Computed values

Crystal, Symmetry, Case, Theory, Result
SrNiRuO6, C2, "(11-1) surface, ending in 0.5 O (out of 2 O) over 2 O and Ni, from the bulk band edges", r²SCAN+U, surface ionization potential (IP) 5.77 eV
Ca₆AgIn₃, P2₁/m, -, r2SCAN meta-GGA, average volume of calcium atoms by Bader partitioning 17.2 Å³; average volume of silver atoms by Bader partitioning 47.2 Å³; average volume of indium atoms by Bader partitioning 48.2 Å³
TaCu₃, Pm-3m, at the lattice parameters of VCu₃, r2SCAN meta-GGA, D(E) averaged from about 0.2 eV below to about 0.2 eV above E_F 1.333 states/eV per atom; mean Fermi velocity ⟨v_F⟩ 2.579 10⁵ m/s
Ge₂Sb₂Se₅, P-3m1, absolute temperature 300 K, r²SCAN+rVV10, cubic force at classical thermal amplitudes (% of harmonic) 19; 100 × τ_4ph⁻¹/τ_total⁻¹ for heat-carrying modes 10; off-diagonal contribution to lattice thermal conductivity in percent 12
Ni2AuZn, P4/mmm, -, r2SCAN meta-GGA, modulus of elasticity in shear 66.7 GPa; E 178 GPa; Poisson ratio 0.33; theoretical density 12.3 g/cm3; K 178 GPa; elastic anisotropy index Aᵁ 1.1
YbThSi₂O₇, C2, -, r2SCAN meta-GGA, thorium 5f occupation number per atom 0.6; normalized first moment of the occupied Th 5f projected density of states about the VBM -6.48 eV; silicon 3p occupation number per atom 0.8; normalized first moment of the occupied Si 3p projected density of states about the VBM -8.68 eV; oxygen 2p occupation number per atom 4.8; normalized first moment of the occupied O 2p projected density of states about the VBM -7.03 eV
Tl₂ZnSnCl₆, P1, -, r²SCAN+rVV10, m_e* (15° from [011]) 0.53 m0; effective electron mass at 9° to the a direction 0.74 m0; m_e* (12° from [01−1]) 3.1 m0
Ag₇CuF₁₂, P-1, -, r²SCAN+U, average volume of silver atoms by Bader partitioning 17.2 Å³; average volume of copper atoms by Bader partitioning 9.3 Å³; average volume of fluorine atoms by Bader partitioning 12.7 Å³